First-principles data

## Al2SrTe4 (P4/nbm)
r2SCAN+rVV10 results
entropy of lattice vibrations at 50 K: 50.4 J/(mol K)
entropy of lattice vibrations at 100 K: 119.7 J/(mol K)
entropy of lattice vibrations at 200 K: 216.3 J/(mol K)
entropy of lattice vibrations at 298 K: 280.0 J/(mol K)
entropy of lattice vibrations at 600 K: 398.3 J/(mol K)
entropy of lattice vibrations at 1000 K: 486.5 J/(mol K)

## Co2LaSi2 (Fmmm)
PBEsol+DMFT results
coefficient of the T-linear term in the electronic heat capacity: 9.350 mJ/(mol K²)

## Cu3Co4Ti (I4/mmm)
PBEsol+DMFT results
coefficient of the T-linear term in the electronic heat capacity: 84.64 mJ/(mol K²)

## AlHF2 (C2/c)
DFT (PBEsol) results
direction-averaged CLTE at room temperature: 23.32 ppm/°C
Gruneisen gamma at room temperature: 0.815
constant-pressure heat capacity at room temperature: 64.76 J/(mol K)
entropy (298.15 K): 59.28 J/(mol K)

## CuMn4Zr (F-43m)
PBEsol+DMFT results
coefficient of the T-linear term in the electronic heat capacity: 25.662 mJ/(mol K²)

## Cd13Mg2Sr6As14 (P-3), element: Cd
a learned potential, harmonic, on a structure that the potential relaxed and DFT didn't results
first phononic band gap edge ratio from a machine-learned interatomic potential (upper/lower, 1 when there is no gap): 1.23
ZPE (MLIP): 23.7 meV per atom
vibrational entropy at 298 K from a machine-learning potential: 1421 J/(mol K)
average vibrational frequency of Cd from a machine-learning potential: 94 1/cm
rms displacement of Cd along one axis at 298 K from a machine-learned potential: 0.125 Å

## Al2Zn6Cu (C2/m)
r2SCAN meta-GGA results
E_above_hull: 80 meV per atom
cohesive energy: 2.20 eV/atom
electronic density of states at the Fermi level N(E_F): 0.24 per eV per atom
bare linear specific-heat coefficient γ_b: 5.04 mJ/(mol K²)
density: 6.18 g/cm^3

## Ac3Au3As4 (I-43d)
r2SCAN, quasi-harmonic to first order, at constant pressure, with the electrons' part, if any results
constant-pressure heat capacity C_p at room temperature computed with the r2SCAN functional: 254 J/(mol K)

## CrTiTe4 (C2/m)
r2SCAN+rVV10 results
E_above_hull: 14 meV per atom
cohesive energy: 3.71 eV/atom
electronic density of states at the Fermi level N(E_F): 0.35 per eV per atom
bare linear specific-heat coefficient γ_b: 4.98 mJ/(mol K²)
density: 6.30 g/cm^3
E_form (SOC): -0.595 eV/atom

## Sb3O4Cl (P2/c)
r2SCAN meta-GGA results
C_V at 50 K: 49.6 J/(mol K)
C_V at 100 K: 96.8 J/(mol K)
C_V at 200 K: 144.8 J/(mol K)
C_V at 298 K: 167.2 J/(mol K)
C_V at 600 K: 189.6 J/(mol K)
C_V at 1000 K: 196.0 J/(mol K)

## CuAl2-type NiZr2
PBEsol+DMFT results
coefficient of the T-linear term in the electronic heat capacity: 7.824 mJ/(mol K²)
observed: Sommerfeld coefficient 14.55 mJ/(mol K²) (CuAl2 type)

## AlMn3Ti2 (P4/mmm)
r2SCAN meta-GGA results
cohesive energy: 3.99 eV/atom
electronic density of states at the Fermi level N(E_F): 0.76 per eV per atom
bare linear specific-heat coefficient γ_b: 10.68 mJ/(mol K²)
density: 5.45 g/cm^3

## PdNiSrSi (R3m)
PBEsol+DMFT results
coefficient of the T-linear term in the electronic heat capacity: 6.316 mJ/(mol K²)

## CrAg2H2F8 (C2/m)
r2SCAN+U results
E_above_hull: 5 meV per atom
electronic density of states at the Fermi level N(E_F): 0.26 per eV per atom
bare linear specific-heat coefficient γ_b: 8.1 mJ/(mol K²)
density: 4.69 g/cm^3

## Cu2Sr6N (P2_1/c)
r2SCAN meta-GGA results
E_above_hull: 68 meV per atom
cohesive energy: 2.79 eV/atom
electronic density of states at the Fermi level N(E_F): 0.56 per eV per atom
bare linear specific-heat coefficient γ_b: 11.79 mJ/(mol K²)
density: 3.65 g/cm^3

## Pd6La2Ge (C2/m)
r2SCAN meta-GGA results
E_above_hull: 40 meV per atom
cohesive energy: 4.85 eV/atom
electronic density of states at the Fermi level N(E_F): 0.55 per eV per atom
bare linear specific-heat coefficient γ_b: 11.70 mJ/(mol K²)
density: 9.59 g/cm^3

## AuPd14Sc (P4/mmm)
r2SCAN meta-GGA results
E_above_hull: 8 meV per atom
cohesive energy: 4.29 eV/atom
electronic density of states at the Fermi level N(E_F): 1.26 per eV per atom
bare linear specific-heat coefficient γ_b: 47.5 mJ/(mol K²)
density: 11.78 g/cm^3
E_form (SOC): -0.243 eV/atom

## InTi6Sb (Amm2), double counting: fixed, bands: r2scan, kelvin: 600
r2SCAN+DMFT at 600 K with a fixed double counting results
magnetic-ion contribution to the states at the poorer edge of the DMFT gap (0 if there is no gap or a wide band sets it): 0.00 %
electronic heat capacity coefficient by DMFT: 21.04 mJ/(mol K²)

## Pd8AsP2 (C2/m)
r2SCAN meta-GGA results
E_above_hull: 31 meV per atom
cohesive energy: 4.30 eV/atom
electronic density of states at the Fermi level N(E_F): 0.31 per eV per atom
bare linear specific-heat coefficient γ_b: 8.1 mJ/(mol K²)
density: 10.09 g/cm^3

## α-Ti (P63/mmc)
PBEsol+DMFT results
coefficient of the T-linear term in the electronic heat capacity: 2.699 mJ/(mol K²)
observed: Sommerfeld coefficient 3.3 mJ/(mol K²) (α, A3)

## Be3Zn2Si5N10 (I-4)
r2SCAN, harmonic results
high-to-low edge ratio of the lowest-lying vibrational band gap at the r2SCAN level (1 if no gap opens): 1.1
zero-point energy (r2SCAN): 106.5 meV per atom
S_vib(298 K, r2SCAN): 190 J/(mol K)

## RhV15 (Pm-3m)
r2SCAN meta-GGA results
E_above_hull: 0.0 meV per atom
cohesive energy: 4.83 eV/atom
electronic density of states at the Fermi level N(E_F): 1.35 per eV per atom
bare linear specific-heat coefficient γ_b: 50.9 mJ/(mol K²)
density: 6.78 g/cm^3

## GaCu3Te4 (R3m)
r2SCAN+rVV10 results
E_above_hull: 52 meV per atom
cohesive energy: 3.32 eV/atom
electronic density of states at the Fermi level N(E_F): 0.53 per eV per atom
bare linear specific-heat coefficient γ_b: 10.00 mJ/(mol K²)
density: 6.22 g/cm^3
E_form (SOC): -0.140 eV/atom

## Fe2ScSi2 (I4/mmm)
r2SCAN meta-GGA results
E_above_hull: 30 meV per atom
cohesive energy: 5.08 eV/atom
electronic density of states at the Fermi level N(E_F): 0.35 per eV per atom
bare linear specific-heat coefficient γ_b: 4.10 mJ/(mol K²)
density: 4.92 g/cm^3

## Mn8MoHf3 (P1)
r2SCAN meta-GGA results
E_above_hull: 67 meV per atom
cohesive energy: 4.29 eV/atom
electronic density of states at the Fermi level N(E_F): 0.74 per eV per atom
bare linear specific-heat coefficient γ_b: 21.0 mJ/(mol K²)
density: 9.73 g/cm^3
E_form (SOC): -0.080 eV/atom

## Ni3CuSe6 (R3)
r2SCAN meta-GGA results
E_above_hull: 92 meV per atom
cohesive energy: 3.54 eV/atom
electronic density of states at the Fermi level N(E_F): 0.50 per eV per atom
bare linear specific-heat coefficient γ_b: 11.7 mJ/(mol K²)
density: 6.70 g/cm^3

## ZnCo3La2Ge4 (P-4m2)
r2SCAN meta-GGA results
E_above_hull: 49 meV per atom
cohesive energy: 4.40 eV/atom
electronic density of states at the Fermi level N(E_F): 0.62 per eV per atom
bare linear specific-heat coefficient γ_b: 14.5 mJ/(mol K²)
density: 7.61 g/cm^3

## In6Pd4La (P-6m2)
r2SCAN meta-GGA results
E_above_hull: 18 meV per atom
cohesive energy: 3.79 eV/atom
electronic density of states at the Fermi level N(E_F): 0.37 per eV per atom
bare linear specific-heat coefficient γ_b: 9.6 mJ/(mol K²)
density: 9.04 g/cm^3

## Au3Hf2 (P4/nmm)
r2SCAN meta-GGA results
E_above_hull: 0.0 meV per atom
cohesive energy: 5.20 eV/atom
electronic density of states at the Fermi level N(E_F): 0.29 per eV per atom
bare linear specific-heat coefficient γ_b: 3.40 mJ/(mol K²)
density: 16.82 g/cm^3
E_form (SOC): -0.636 eV/atom

## Nb2Y5O12 (C2/m)
PBEsol+DMFT results
coefficient of the T-linear term in the electronic heat capacity: 4.22 mJ/(mol K²)

## VGe2 (I4/mmm)
PBEsol+DMFT results
coefficient of the T-linear term in the electronic heat capacity: 3.660 mJ/(mol K²)

## AuSr3Si2 (Pnma)
r2SCAN meta-GGA results
E_above_hull: 98 meV per atom
cohesive energy: 3.57 eV/atom
electronic density of states at the Fermi level N(E_F): 0.51 per eV per atom
bare linear specific-heat coefficient γ_b: 7.20 mJ/(mol K²)
density: 4.82 g/cm^3
E_form (SOC): -0.552 eV/atom